Calculated properties

- w-boron nitride (space group #186): PET-MAD-S 1.6 (machine-learned potential) unit cell volume (4 atoms) 23.56 Å³, volume per atom 5.890 Å³
- SrCdO2 (space group R-3m): HSE unit cell volume (hexagonal axes, 12 atoms) 177.8 Å³, volume per atom 14.82 Å³